crystal; symmetry; case; functional; remark; absolute Seebeck coefficient S(T = 600 K) at doping level N = 1e+18 cm⁻³ [μV/K]; absolute Seebeck coefficient S(T = 600 K) at doping level N = 1e+19 cm⁻³ [μV/K]; absolute Seebeck coefficient S(T = 600 K) at doping level N = 1e+20 cm⁻³ [μV/K]; absolute Seebeck coefficient S(T = 600 K) at doping level N = 1e+21 cm⁻³ [μV/K]
anti-Ruddlesden–Popper Ca4As2O; -; hole-type charge carriers; r2SCAN + spin-orbit coupling; -; 591; 394; 210; 86
NaAl(CO3)(OH)2; No. 74; hole-type charge carriers; HSE06 + spin-orbit coupling; The holes are so heavy that they may hop rather than move in bands, which the calculation assumes; 812; 614; 415; 216